Simulation summary

## MAX-phase chromium aluminium carbide, dilute Pt solute
r²SCAN results
remark: it replaces Al; with a chemical potential of -0.51 eV for the replaced atom
heat of solution from its element: -0.77 eV

## orthorhombic Y5Si4 in Pnma, #62, dilute Ca solute
r²SCAN results
remark: it replaces Y; with a chemical potential of -0.44 eV for the replaced atom
heat of solution from its element: -0.12 eV

## monoclinic Ca4Ni3C5 in C2/m, #12, dilute Cu solute
r²SCAN results
remark: it replaces Ni; with a chemical potential of -0.28 eV for the replaced atom
heat of solution from its element: 0.20 eV

## tetragonal La3V2N6 in I4/mmm, #139, dilute point defect C_{N}
r²SCAN results
remark: with a chemical potential of -1.93 eV for the replaced atom
heat of solution from its element: 0.44 eV

## ZrPtGe in Pnma, dilute P solute
r²SCAN results
remark: it replaces Ge; with a chemical potential of -0.78 eV for the replaced atom
heat of solution from its element: -1.16 eV

## tetragonal WSi2 in I4/mmm, dilute Se solute
r²SCAN results
remark: it replaces Si; with a chemical potential of -0.46 eV for the replaced atom
heat of solution from its element: 2.24 eV

## hexagonal pentatitanium trisilicide, dilute Sr solute
r²SCAN results
remark: it replaces Ti; with a chemical potential of -0.71 eV for the replaced atom
heat of solution from its element: 2.83 eV

## HoMn4Al8 in I4/mmm, dilute In solute
r²SCAN results
remark: it replaces Al; with a chemical potential of -0.23 eV for the replaced atom
heat of solution from its element: 0.46 eV

## ThRh2Ge2 in I4/mmm, dilute As solute
r²SCAN results
remark: it replaces Ge; with a chemical potential of -0.73 eV for the replaced atom
heat of solution from its element: -0.81 eV

## rhombohedral YNi12B6 in R-3m, #166, dilute Te solute
r²SCAN results
remark: it replaces Y; with a chemical potential of -2.38 eV for the replaced atom
heat of solution from its element: 2.16 eV